Calculated properties

Cu2ZnB2O6 (space group P21/c); r2SCAN meta-GGA; elastic shear modulus: 39.2 GPa; Young modulus: 101 GPa; Poisson's ratio: 0.29; density: 4.61 g/cm3; bulk modulus of elasticity: 36.4 GPa; elastic anisotropy (universal index): 7.7
BaGa3Al intermetallic (space group I4mm); r2SCAN meta-GGA; bulk modulus K: 54 GPa